{"formula": "hexagonal Zr-Ti-Sn compound ZrTiSn", "sg": "P-62m", "xc": "r²SCAN", "E_hull [meV atom⁻¹]": 31, "cohesive energy (E_coh) [eV per atom]": 5.05, "density of states at the Fermi energy [per eV per atom]": 0.63, "band value of the electronic specific heat coefficient [mJ/(mol K²)]": 4.44, "volumetric mass density [g cm⁻³]": 6.83, "spin-orbit-corrected formation energy per atom [eV per atom]": -0.502}
{"formula": "In2GaAlAs4", "sg": "P-4m2", "xc": "GGA-PBEsol", "lowest q = 0 optical phonon frequency ν_opt (minus sign if imaginary) [cm^-1]": 50.26, "mean linear expansion coefficient α at 300 K [10⁻⁶/K]": 5.273, "average Grüneisen parameter at 300 K": 0.650, "isobaric heat capacity Cp at T = 300 K [J/(mol K)]": 186.80, "S(298.15 K) [J/(mol K)]": 278.32}
{"formula": "Pd5Cu2Au4", "sg": "C2/m", "xc": "r²SCAN", "E_hull [meV atom⁻¹]": 33, "cohesive energy (E_coh) [eV per atom]": 3.91, "density of states at the Fermi energy [per eV per atom]": 0.48, "band value of the electronic specific heat coefficient [mJ/(mol K²)]": 12.3, "volumetric mass density [g cm⁻³]": 14.27, "spin-orbit-corrected formation energy per atom [eV per atom]": -0.099}
{"formula": "Th2PaN3", "sg": "C2/m", "xc": "r²SCAN", "E_hull [meV atom⁻¹]": 0.0, "cohesive energy (E_coh) [eV per atom]": 7.19, "density of states at the Fermi energy [per eV per atom]": 0.44, "band value of the electronic specific heat coefficient [mJ/(mol K²)]": 6.24, "volumetric mass density [g cm⁻³]": 12.37, "spin-orbit-corrected formation energy per atom [eV per atom]": -1.754}